1. SrThBr6 in Pmma, Tm_Th defect, in the growth that favours it most: r²SCAN+rVV10 with HSE06 band edges (remark: further charges may be stable) formation energy with Fermi level in mid gap 0.74 eV
2. Sr2HfH8 in C2/m: optB88-vdW computed band gap 0.0 eV
3. CsAuClF2 in C2/m: r²SCAN lattice constant a 10.09 Å, lattice constant b 6.584 Å, lattice constant c 8.976 Å, density 4.899 g/cm³, mean distance to the nearest neighbour 2.269 Å, β of the conventional cell 113.5 °
4. TiMo3N4 in Pm-3m: r²SCAN volume 10 Å³ per atom
5. Pd5Al2Ge in Pbam: r²SCAN resistivity times mean free path along worst axis 17.7 ×10⁻¹⁶ Ω m²
6. Li2AgPuBr8 in P-1: r²SCAN+U sizes of spin moments (with spin-orbit coupling, Ag) 0.18 μB, sizes of spin moments (with spin-orbit coupling, Pu) 3.84 μB
7. C28H28Br2Cd2N4O10 in P-1: r²SCAN+rVV10 electron mass (at 3° from a) 4.1 m_e, electron mass (at 23° from the normal to the ac plane) 12 m_e, electron mass (at 10° from the normal to the ab plane) 37 m_e
8. CuBSe2 in C2/m, at 600 K: r²SCAN (remark: metallic, and in good metals electrons carry most of the heat; the lattice part leaves out scattering by electrons, so may be too high) lattice thermal conductivity (a) 1.1 W/(m K), lattice thermal conductivity (b) 0.71 W/(m K), lattice thermal conductivity (c) 1.3 W/(m K)
9. FrAm(SeO4)2 in P-1: r²SCAN electron density of states mass 13 m_e, effective density of conduction states at 300 K 1.2e+21 per cm³, distance to the next conduction band of its spin 1.73 eV, distance to the conduction bottom of the other spin 1.94 eV, hole mass 11 m_e, hole density of states mass 8.7 m_e
10. Cr2MnB2 in P4/mbm: r²SCAN states at the Fermi level per eV per atom of its element (Cr 3d) 0.57, states at the Fermi level per eV per atom of its element (Mn 3d) 0.33, states at the Fermi level per eV per atom of its element (B 2p) 0.030
11. AgAlCl5 in C2/c, at 300 K: r²SCAN+rVV10 median speed (heat carriers along the best direction) 1.2 km/s, median lifetime (heat carriers along the best direction) 1.1 ps
12. In3BN2P2 in P-4m2: rev-vdW-DF2 lowest optical phonon at the zone centre (negative if imaginary) 74.58 cm⁻¹
13. C13H11CdNO7 in P-1: r²SCAN+rVV10 field gradient Vzz (N) -4.94 ×10²¹ V/m², field gradient's asymmetry (N) 0.18, quadrupole coupling size (N) 2.44 MHz, highest NQR line (N) 1.94 MHz, field gradient Vzz (Cd) 3.30 ×10²¹ V/m², field gradient's asymmetry (Cd) 0.59
14. Ca2Rh3Pt in R-3m: r²SCAN volume 18 Å³ per atom
15. MnBi2Se4 in I41/amd, neutral H interstitial, 28-atom cell: LDA net spin moment of the cell 1 μB, largest spin moment on one atom 4.418 μB
16. Si, Zn_Si–Ga_Si: r²SCAN transition level above valence band (0/-1) 0.13 eV